First-principles data

1. ScNi12Sn3 (P4/mmm): r2SCAN meta-GGA volume of the unit cell (16 atoms) 200.0 Å³